Simulation summary

r²SCAN + spin-orbit coupling run on Bi2Ca2Mg (Cmc21), CB electrons (remark: The undoped crystal's own electrons and holes change the coefficient by 10 μV/K or more up to 10¹⁸ per cm³ at 300 K, up to 10¹⁹ at 600 K and up to 10¹⁹ at 900 K, and the second set's often at heavier doping and lower temperature too. Those values hang on the gap, and on giving electrons and holes the same relaxation time. r2SCAN usually makes a gap too narrow. HSE06 gives these bands a gap of 0.20 eV) finished: thermoelectric power (TEP) at 600 K with doping of 1e+18 per cubic centimetre = -43 μV/K, thermoelectric power (TEP) at 600 K with doping of 1e+19 per cubic centimetre = -217 μV/K, thermoelectric power (TEP) at 600 K with doping of 1e+20 per cubic centimetre = -115 μV/K